Ru3Sc2Si [#194] by r²SCAN -> permittivity at 633 nm (ε1) 0.14, permittivity at 633 nm (ε2) 26